compound & space group & theory & remark & net magnetic moment [μB/formula unit] \\
\hline
calcium lutetium oxide (Ca₂Lu₂O₅) & R-3m, #166 & hybrid DFT (HSE06) & - & 0.00 \\
yttrium manganese copper antimonide (YMnCuSb₂) & I-4m2, #119 & MS1 & not the ground state & 3.60 \\
Hf-Ni-Be compound HfNi₄Be₄ & P4₂/nmc, #137 & DFT (r2SCAN) & - & 0.00 \\
barium strontium titanium oxide (BaSr₂TiO₅) & P4/mmm, #123 & DFT (PBEsol) & - & 0.00 \\
Na3Cr4O8 & R-3m & DFT (r2SCAN) & - & 11.00 \\
BaMn₂NAs & I4mm, #107 & DFT (PBEsol) & another spin order may be lower & 2.65 \\
U₃BC₂ & C2/m, #12 & DFT (r2SCAN) & - & 0.00 \\
lithium iron oxide (Li₂FeO₃) & C2/m, #12 & r2SCAN+U & - & 0.00 \\
In-Sn compound In₄Sn & I4/m, #87 & r2SCAN+rVV10 & - & 0.00 \\
CsPoF₅ & P4mm, #99 & DFT (PBEsol) & - & 0.00 \\
magnesium vanadium oxide (MgV₄O₉) & P4/n, #85 & r2SCAN+U & - & 0.00 \\
cesium niobium molybdenum oxide (Cs₄Nb₄Mo₃O₁₄) & P-6, #174 & DFT (r2SCAN) & - & 0.00 \\
calcium gallium nitride (Ca₅Ga₂N₄) & Cmce, #64 & DFT (r2SCAN) & the magnetic order is undecided & 0.69 \\
iron nickel platinum nitride (FeNi₂PtN) & P4/mmm, #123 & DFT (r2SCAN) & - & 4.3 \\
KCuO & I4/mmm & r2SCAN+rVV10 & - & 0.00 \\
CoC₄H₂O₄·3H₂O & P-1, #2 & r2SCAN+rVV10 & the magnetic order is undecided & 3.0 \\
PbBi2S4 & Pnma & r2SCAN+rVV10 & - & 0.00 \\
zirconium tantalum carbide (Zr₂TaC₂) & C2/c, #15 & DFT (r2SCAN) & - & 0.00 \\
iron boride (Fe₂B₃) & P6₃/mmc, #194 & DFT (r2SCAN) & - & 0.00 \\
Sn3SiO5 & Pbcm & r2SCAN+rVV10 & - & 0.00 \\
Ru7Co & Pmmm & DFT (PBEsol) & another spin order may be lower & 1.28 \\
Zr-Cu compound Zr₂Cu & I4/mmm, #139 & DFT (PBE) & - & 0.00 \\
lanthanum cadmium selenide (La₂CdSe₄) & I-42d, #122 & r2SCAN+rVV10 & - & 0.00 \\
tetragonal yttrium sulfofluoride & - & hybrid DFT (HSE06) & - & 0.00 \\
CaMgAu5 & I-4m2 & DFT (r2SCAN) & - & 0.00 \\
sodium zinc scandium oxide (NaZn₃ScO₅) & P3m1, #156 & hybrid DFT (HSE06) & - & 0.00 \\
LaBi7In8O24 & P1 & r2SCANh & - & 0.00 \\
H-phase Ti₂CS & - & DFT (r2SCAN) & - & 0.00 \\
lanthanum yttrium manganese silicide (LaY₃Mn₄Si₄) & P4mm, #99 & DFT (PBE) & - & 0.00 \\
LiGdHg₇Cd₇Te₈Se₈ & Pm, #6 & r2SCAN+rVV10 & the magnetic order is undecided & 7.00 \\
terbium iron carbide (TbFeC) & P4₂/mmc, #131 & DFT (r2SCAN) & 4f moments left out & 0.00 \\
Rb4Cu7Se7 & C2221 & r2SCAN+rVV10 & - & 0.00 \\